DFT results

Task: estimate the r2SCAN meta-GGA result for WCo3B4 [Pm].
Answer: cell volume V 67.84 Å³, number of formula units Z 1 and volume per atom 8.480 Å³

Task: estimate the r2SCAN meta-GGA result for Cu2CdGeSe2S2 [C2].
Answer: cell volume V 341.9 Å³, number of formula units Z 2 and volume per atom 21.37 Å³